According to r2SCAN+rVV10, F-43m BeTe(100) on Fm-3m YN(100) has an interface separation energy of 1.58 J m⁻², a shortest distance across the interface of 1.60 angstrom and a dipole-induced potential shift at the interface of 2.80 eV.

At the r2SCAN+rVV10 level, Pt(100)/Hg$_{2}$GeSe$_{4}$(001) (remark: this method failed a lab check: work of separation) shows an interface separation energy of 1.94 J m⁻².

At the r2SCAN+rVV10 level, Cu$_{2}$GeS$_{3}$(010)/SnSe(100) [Pnma] shows an interface separation energy of 0.36 J m⁻², a shortest distance across the interface of 2.49 angstrom and a dipole-induced potential shift at the interface of 1.06 eV.

At the r2SCAN+rVV10 level, SrRuO$_{3}$(100)/Cu$_{3}$TaSe$_{4}$(110) (remark: this method failed a lab check: work of separation) shows an interface separation energy of 1.05 J m⁻².

At the r2SCAN+rVV10 level, YGa$_{2}$(11-20)/PtSi(101) shows an interface separation energy of 2.80 J m⁻², a shortest distance across the interface of 2.45 angstrom and a ΔΦ (YGa$_{2}$ relative to PtSi) of -0.745 eV.

At the r2SCAN+rVV10 level, V$_{3}$B$_{2}$(100)/tetragonal GeO$_{2}$(100), fit 2 (remark: this method failed a lab check: work of separation) shows an interface separation energy of 3.60 J m⁻².

According to r2SCAN+rVV10, CuNbO$_{3}$(110)/SnO$_{2}$(110) has an interface separation energy of 1.77 J m⁻², a shortest distance across the interface of 2.07 angstrom and a dipole-induced potential shift at the interface of -0.0402 eV.

According to r2SCAN+rVV10, RbDyS$_{2}$(11-20)/GeSb$_{2}$Te$_{4}$(0001) has an interface separation energy of 0.303 J m⁻², a shortest distance across the interface of 3.29 angstrom and a dipole-induced potential shift at the interface of -0.436 eV.

At the r2SCAN+rVV10 level, Ni$_{2}$Si(001)/LaCuOSe(100) (remark: this method failed a lab check: work of separation) shows an interface separation energy of 1.61 J m⁻².

According to r2SCAN+rVV10, Fd-3m MgCu2(111) on P4/mmm TiAlN2(110) [rock salt (100)] has an interface separation energy of 1.77 J m⁻², a shortest distance across the interface of 2.03 angstrom and a ΔΦ (MgCu$_{2}$ relative to TiAlN$_{2}$) of 2.01 eV.

At the r2SCAN+rVV10 level, P4/nmm ThOS(001) on Pnma CaTiO3(010) shows an interface separation energy of 0.80 J m⁻², a shortest distance across the interface of 2.77 angstrom and a dipole-induced potential shift at the interface of 1.06 eV.

According to r2SCAN+rVV10, Fm-3m NdTe(100) on Pnma LaBO3(101) (remark: this method failed a lab check: work of separation) has an interface separation energy of 0.63 J m⁻².

According to r2SCAN+rVV10, AuBr(001)/CdBr$_{2}$(0001) has an interface separation energy of 0.178 J m⁻², a shortest distance across the interface of 3.47 angstrom and a dipole-induced potential shift at the interface of 0.0187 eV.

At the r2SCAN+rVV10 level, Cmcm HfGe2(010) on I4/m Ba2CaWO6(110) (remark: this method failed a lab check: work of separation) shows an interface separation energy of 1.66 J m⁻².

According to r2SCAN+rVV10, Fm-3m Ag(110) on Pnma NdScO3(001) (remark: this method failed a lab check: work of separation) has an interface separation energy of 0.99 J m⁻².

According to r2SCAN+rVV10, the V-terminated 211 MAX-structured V$_{2}$AlC(0001)/Ca(001) interface has a work of interfacial separation per unit area of 2.14 J m⁻², a work of adhesion (limited to the metal's work of cohesion) of 1.10 J m⁻², a Young contact angle θ$_{Y}$ of 0 deg and an interfacial separation of 2.72 angstrom.

According to r2SCAN+rVV10, monoclinic HfO$_{2}$(11-1)/Ag$_{2}$GeS$_{3}$(100) has an interface separation energy of 0.401 J m⁻², a shortest distance across the interface of 2.31 angstrom and a dipole-induced potential shift at the interface of -0.237 eV.

According to r2SCAN+rVV10, ZnSe(100)/K$_{2}$MgH$_{4}$(001) has an interface separation energy of 0.72 J m⁻², a shortest distance across the interface of 1.71 angstrom and a dipole-induced potential shift at the interface of 2.81 eV.

According to r2SCAN+rVV10, P21/c Bi2O3(11-1) on P42/nmc ZrO2(101) has an interface separation energy of 1.05 J m⁻², a shortest distance across the interface of 2.04 angstrom and a dipole-induced potential shift at the interface of -1.14 eV.

According to r2SCAN+rVV10, Ag(111)/Sr$_{2}$Si(100) (remark: this method failed a lab check: work of separation) has an interface separation energy of 1.06 J m⁻².

According to r2SCAN+rVV10, As(0001)/TaNi$_{2}$(110) has an interface separation energy of 1.97 J m⁻², a shortest distance across the interface of 2.31 angstrom and a ΔΦ (As relative to TaNi$_{2}$) of -0.19 eV.

According to r2SCAN+rVV10, Fm-3m CaO(100) on Pnma Ca2GeO4(100) has an interface separation energy of 0.96 J m⁻², a shortest distance across the interface of 2.20 angstrom and a dipole-induced potential shift at the interface of 0.78 eV.

According to r2SCAN+rVV10, Pd$_{3}$Sn(110)/V$_{2}$C(010) has an interface separation energy of 3.77 J m⁻², a shortest distance across the interface of 2.04 angstrom and a ΔΦ (Pd$_{3}$Sn relative to V$_{2}$C) of 0.67 eV.

According to r2SCAN+rVV10, BaNiO3(11-20)/PbS(100) has an interface separation energy of 0.740 J m⁻², a shortest distance across the interface of 2.41 angstrom and a dipole-induced potential shift at the interface of -0.0833 eV.

At the r2SCAN+rVV10 level, P63/mmc CuScO2(11-22) on F-43m GaAs(110), fit 2 shows an interface separation energy of 1.04 J m⁻², a shortest distance across the interface of 1.87 angstrom and a dipole-induced potential shift at the interface of -0.319 eV.

According to r2SCAN+rVV10, Sr$_{2}$Ta$_{2}$O$_{7}$(010)/AgGaS$_{2}$(101) has an interface separation energy of 0.485 J m⁻², a shortest distance across the interface of 2.27 angstrom and a dipole-induced potential shift at the interface of -0.147 eV.

According to r2SCAN+rVV10, triclinic HfZrO$_{4}$(001) [baddeleyite (001)]/Rb$_{2}$S$_{3}$(010) has an interface separation energy of 1.11 J m⁻², a shortest distance across the interface of 2.65 angstrom and a dipole-induced potential shift at the interface of 0.88 eV.

At the r2SCAN+rVV10 level, SrSe(100)/ZrSiO$_{4}$(110) shows an interface separation energy of 0.464 J m⁻², a shortest distance across the interface of 2.45 angstrom and a dipole-induced potential shift at the interface of -0.740 eV.

According to r2SCAN+rVV10, IrGe$_{4}$(0001)/hexagonal MoS$_{2}$(0001) (remark: this method failed a lab check: work of separation) has an interface separation energy of 0.697 J m⁻².

According to r2SCAN+rVV10, cubic La(111)/TiRu(111) has an interface separation energy of 3.84 J m⁻², a shortest distance across the interface of 2.49 angstrom and a ΔΦ (La relative to TiRu) of -0.86 eV.

At the r2SCAN+rVV10 level, Cr$_{2}$AlC(10-10)/Nb(110) shows an interface separation energy of 3.40 J m⁻², a shortest distance across the interface of 2.22 angstrom and a ΔΦ (Cr$_{2}$AlC relative to Nb) of -0.25 eV.

At the r2SCAN+rVV10 level, AgMg(110) on LiCl(001) (rock salt structure) (remark: this method failed a lab check: a work of adhesion's change between two substrates) shows a work of interfacial separation per unit area of 0.25 J m⁻², a work of adhesion (limited to the metal's work of cohesion) of 0.25 J m⁻² and a Young contact angle θ$_{Y}$ of 141 deg.